Calculated properties

the cubic CrIr$_3$(111) surface (#221) (4.4 Å film) was studied in PBEsol+DMFT, where its electronic specific heat coefficient C$_{el}$/T equals 13.156 mJ/(mol K²).